DFT results

PdSn5 (I4/mcm) / DFT-r2SCAN / B_0: 56 GPa
SnSc6Si2 (Immm, orthorhombic) / DFT-r2SCAN / Sc 3d PDOS per atom integrated over occupied states: 1.9 / DOS-weighted average of E − E_F over occupied Sc 3d states: -1.45 eV / Sn 5s PDOS per atom integrated over occupied states: 1.4 / DOS-weighted average of E − E_F over occupied Sn 5s states: -7.95 eV / Sn 5p PDOS per atom integrated over occupied states: 3.4 / DOS-weighted average of E − E_F over occupied Sn 5p states: -2.68 eV
CdZnS2 (Pmc21), (010) surface, ending in S over Zn, from the bulk band edges / DFT-r2SCAN / CBM depth below vacuum: 4.43 eV
RhLa (Cmcm, orthorhombic) / DFT-r2SCAN / average volume per atom: 23.6 Å3/atom